DFT results

Mg2InGa3O8 (R-3m)
functional: PBEsol
direction-averaged n(0): 1.962
linear birefringence (e-ray index minus o-ray index): 0.019